crystal, space group, method, single-crystal elastic constant C33 [GPa], single-crystal elastic constant C44 [GPa], isotropic Poisson ratio (VRH), isotropic aggregate V_P [km s⁻¹], aggregate shear-wave velocity V_S [km s⁻¹], Debye temperature from elastic wave velocities [K]
CaFeCoC₂, I4̄m2, GGA-PBEsol, 185.6, 41.93, 0.252, 6.946, 4.000, 589.9
Ta₅Re, P4/mmm, GGA-PBEsol, 321.4, 103.8, 0.322, 4.505, 2.307, 299.0
AuInBi, P6₃mc, HSE, 65.47, 10.59, 0.402, 2.634, 1.065, 120.2
PtCo₃Al₄, P4/mmm, r²SCAN, 287.8, 129.7, 0.253, 6.600, 3.793, 547.3